Simulation summary

Within r2SCAN, Ni3AgCuIn3 (space group Pmm2) is found to have a theoretical VBM–CBM gap of 0.00 eV.
tetragonal Cu2 Fe1 Ge1 S4 (space group I-4) was studied in r2SCAN, where its Curie–Weiss temperature equals -117 K.
Within r2SCAN+rVV10, triclinic P1 S4 V1 (space group P-1) is found to have a V/N of 20.2 Å3/atom.
AgPtCu2 (space group P2/c) (4 + 4 superlattice) was studied in r2SCAN, where its electronic DOS in a window of about ±0.4 eV centered on the Fermi energy equals 0.329 states/eV per atom.
Within r2SCAN, Ta2NiB3 (space group Fmmm) is found to have a L* of 74, a CIELAB red-green coordinate a* of 0.00, a b* (CIELAB color) of 2 and a colour coordinate C* (CIELAB) of 2.
Within r2SCAN+rVV10, tetragonal Ba1 F1 Sn1 Te2 (space group P4/nmm) is found to have a Ba 5d contribution to N(E_F) in states per eV per Ba atom of 0.084, a Sn 5s contribution to N(E_F) in states per eV per Sn atom of 0.33, a Sn 5p contribution to N(E_F) in states per eV per Sn atom of 0.16, a Te 5s contribution to N(E_F) in states per eV per Te atom of 0.008, a Te 5p contribution to N(E_F) in states per eV per Te atom of 0.69 and a F 2p contribution to N(E_F) in states per eV per F atom of 0.011.
Within r2SCAN, orthorhombic Na1 Pd1 Pu2 S4 (space group Cmcm) is found to have a size of the spin moment per palladium atom with spin-orbit interaction included of 0.15 Bohr magnetons, a size of the spin moment per plutonium atom with spin-orbit interaction included of 4.35 Bohr magnetons, a size of the spin moment per sulfur atom with spin-orbit interaction included of 0.09 Bohr magnetons and a total spin magnetization with SOC of 8.96 μB per formula unit.
Within r2SCAN+rVV10, YGa2(0001) [P6/mmm] on top of tungsten diselenide (0001) [P6_3/mmc] is found to have a minimum interfacial distance of 2.83 Å and an interfacial dipole energy of -1.04 eV.
Within r2SCAN+rVV10, Tl2TcOF5 (space group Fmm2) is found to have an enthalpy of formation of -2.09 eV atom⁻¹.
Within r2SCAN, rhombohedral Ca3 Hf3 Mo1 N8 (space group R-3m) is found to have an average atomic basin volume of calcium from Bader analysis of 11.8 Å^3, an average atomic basin volume of hafnium from Bader analysis of 10.7 Å^3, an average atomic basin volume of molybdenum from Bader analysis of 9.6 Å^3 and an average atomic basin volume of nitrogen from Bader analysis of 15.3 Å^3.
Within r2SCAN, the (110) surface plane of cubic F6 Ga1 In2 Li1 (space group Fm-3m) is found to have a surface energy γ of 0.17 J/m².
Within PBEsol+DMFT at 600 K with a fixed double counting, VFe4Co (space group P4/mmm) is found to have a magnetic-ion character at the poorer band edge in DMFT, set to 0 if gapless or if a wide band determines the gap of 0.00 % and a mean persistent Fe moment (DMFT) of 1.66 Bohr magnetons.
C2H6Cl5SeTa (space group Cmc21) was studied in r2SCAN+D3(BJ) (remark: doubtful), where its electron effective mass m* equals 4.93 mₑ.
Within r2SCAN, tetragonal Al3 Ge1 Ru4 (space group P4/mmm) (at the lattice parameters of Fe4Al3Ge) is found to have a theoretical VBM–CBM gap of 0.00 eV.
Within HSE06, tetragonal Ag1 Pd1 Zr4 (space group P4/mmm) is found to have an enthalpy of formation of -0.34 eV atom⁻¹.
a-Si-Al-Zr-O-N (cation ratio Si:Al:Zr = 70:16:14, N/(N+O) = 0.38) was studied in r2SCAN+rVV10 (remark: a learned potential made the glass), where its specific heat capacity in the harmonic approximation at 100 K equals 0.202 J/(g K), its specific heat capacity in the harmonic approximation at 150 K equals 0.339 J/(g K), its specific heat capacity in the harmonic approximation at 200 K equals 0.459 J/(g K), its specific heat capacity in the harmonic approximation at 250 K equals 0.560 J/(g K), its specific heat capacity in the harmonic approximation at 300 K equals 0.643 J/(g K) and its specific heat capacity in the harmonic approximation at 400 K equals 0.767 J/(g K).
Within r2SCAN, orthorhombic Cu2 Ge2 S1 Se3 (space group Cmmm) is found to have a V/N of 18.4 Å3/atom.
FeNi3Al (space group C2/m) was studied in r2SCAN, where its Fe 3d contribution to N(E_F) in states per eV per Fe atom equals 0.72, its Ni 3d contribution to N(E_F) in states per eV per Ni atom equals 0.85 and its Al 3p contribution to N(E_F) in states per eV per Al atom equals 0.22.
The (311) surface plane of cubic spinel ZnAl2S4 (a half-occupied layer of Al termination above 3 S, from the bulk band edges) was studied in HSE06, where its valence band maximum below the vacuum level equals 7.22 eV.
V2OF7 (space group Cm) was studied in r2SCAN+U+rVV10, where its E_VBM − E_VBM(opposite spin) equals 2.04 eV and its fully spin-polarised energy range at the bottom of the conduction band equals 0.19 eV.
rhombohedral K1 Pt2 S3 (space group R-3m) was studied in r2SCAN + SOC (remark: The undoped crystal's own electrons and holes change the coefficient by 10 μV/K or more up to 10¹⁸ per cm³ at 900 K, and the second set's often at heavier doping and lower temperature too. Those values hang on the gap, and on giving electrons and holes the same relaxation time. r2SCAN usually makes a gap too narrow. HSE06 gives these bands a gap of 2.03 eV), where its undoped thermopower at 900 K with ∇T along a equals -629 μV K⁻¹ and its thermopower S (undoped, c direction, 900 K) equals -458 μV K⁻¹.
P-type carriers in triclinic Cs2Mg(H2P2O7)2·2H2O (space group P-1) was studied in HSE06 + SOC (remark: The holes are so heavy that they may hop rather than move in bands, which the calculation assumes), where its Seebeck coefficient at 900 K and a carrier concentration of 1e+18 cm⁻³ equals 844 μV K⁻¹, its Seebeck coefficient at 900 K and a carrier concentration of 1e+19 cm⁻³ equals 646 μV K⁻¹, its Seebeck coefficient at 900 K and a carrier concentration of 1e+20 cm⁻³ equals 448 μV K⁻¹ and its Seebeck coefficient at 900 K and a carrier concentration of 1e+21 cm⁻³ equals 249 μV K⁻¹.
Within r2SCAN+rVV10, triclinic Cl8 Ge2 In1 K1 (space group P-1) is found to have an enthalpy of formation of -1.32 eV atom⁻¹.
Within r2SCAN, Ge7Si9 (space group Cm) is found to have a lattice parameter along the a axis of 12.98 Å, a unit-cell edge length b of 3.918 Å and a c lattice constant of 13.55 Å.